Calculated properties

According to RPA+ on r²SCAN's orbitals, a neutral O vacancy in ZrSiO4 (zircon-type, charge 0) (remark: this method missed its lab check) has a formation energy E_f for μ = ½E(isolated O2) of 6.09 eV.
At the DFT-PBEsol level, TaTe3Se [Ama2] shows a heat of formation of -0.34 eV per atom.
At the DFT (r2SCAN) level, V5Ta5Si6 [Amm2] shows an intraband plasma frequency of 1.88 eV, a Fermi velocity vF (rms) of 1.92 ×10⁵ m/s, a λ × ρ0 of 29.2 ×10⁻¹⁶ Ω m², a smallest principal plasma frequency of 1.50 eV, a largest principal plasma frequency of 2.44 eV and a best-axis ρλ of 17.9 ×10⁻¹⁶ Ω m².
According to r²SCAN+U and HSE06, FeB2O4 [P-1] has an ε(0) of 9.1.
At the DFT (r2SCAN) level, ZnSb2O9P2 [P212121] shows a number of electrons in occupied 3p states per P atom of 1.1, a centroid of the occupied P 3p PDOS (E_VBM = 0) of -5.38 eV, a number of electrons in occupied 2p states per O atom of 5.1 and a centroid of the occupied O 2p PDOS (E_VBM = 0) of -3.17 eV.
According to hybrid DFT (HSE06), an O vacancy in tetragonal TiPbO3 [P4mm] (Wyckoff position 1b at (0.5, 0.5, 0.84)) (remark: further charges may be stable) has a transition level ε(2+/+) measured from the VBM of 2.38 eV, a transition level ε(2+/+) measured down from the CBM of 0.74 eV, a transition level ε(+/0) measured from the VBM of 2.57 eV and a donor ionization energy (+/0) of 0.55 eV.
According to HSE06 with spin–orbit coupling, holes in the valence band of Ti7Sr2O16 [R-3] has a Seebeck coefficient (1e+18 cm⁻³ doping, 900 K) of 832 μV K⁻¹, a Seebeck coefficient (1e+19 cm⁻³ doping, 900 K) of 634 μV K⁻¹, a Seebeck coefficient (1e+20 cm⁻³ doping, 900 K) of 435 μV K⁻¹ and a Seebeck coefficient (1e+21 cm⁻³ doping, 900 K) of 238 μV K⁻¹.
According to r²SCAN with spin–orbit coupling, holes in Rb3IO5 [Cmcm] (remark: The holes are so heavy that they may hop rather than move in bands, which the calculation assumes) has a Seebeck coefficient (1e+18 cm⁻³ doping, 900 K) of 839 μV K⁻¹, a Seebeck coefficient (1e+19 cm⁻³ doping, 900 K) of 641 μV K⁻¹, a Seebeck coefficient (1e+20 cm⁻³ doping, 900 K) of 442 μV K⁻¹ and a Seebeck coefficient (1e+21 cm⁻³ doping, 900 K) of 242 μV K⁻¹.
According to CHGNet 0.3.0 (machine-learned potential), AlMn4Ti [F-43m] (ε_biax = -1.5% in the (111) plane) has a strain energy per atom of 4.751 meV atom⁻¹ and a mean biaxial stress (tension positive) of -3.800 GPa.
According to r²SCAN+rVV10, trigonal BaZnO2(01-12) deposited on cubic BaSnO3(110) has a work of separation of 2.27 J/m^2, a closest atomic contact across the interface of 1.95 Å and an interface dipole of -0.764 eV.
At the r²SCAN+rVV10 level, Sn2ZrSe4 [Pbam] (T/K = 300) shows a phonon frequency at 50% of cumulative κ_lat (grain size 100 nm) of 48 cm-1 and a phonon frequency at 90% of cumulative κ_lat (grain size 100 nm) of 133 cm-1.
At the DFT-PBEsol level, AlP [P63/mmc] shows an average volume per atom of 19.4 A^3/atom.
At the DFT (r2SCAN) level, the (11-20) surface of Cd3Zn2SSe4 [R3m] (6.2 Å film) shows an E_vac − E_CBM of 3.88 eV.
According to DFT (r2SCAN), SrY2Au2 [P4/mbm] has a lightness in the CIE L*a*b* color space of 81, a CIE 1976 a* coordinate of -1, a CIELAB b* of 7 and a C* of 7.
According to r²SCAN with HSE06 band edges, O-site N in IrP3O9 [P-1] (2i site at (0.48, 0.17, 0.23), under the growth conditions most favorable for the defect) (remark: further charges may be stable) has an energy of defect formation with the Fermi level at the gap centre of 1.66 eV.
According to r²SCAN+rVV10, Cs4VS4 [P42/nmc] has an E_above_hull of 0.0 meV atom⁻¹, a cohesive energy of 3.65 eV per atom and a ρ of 3.66 g cm⁻³.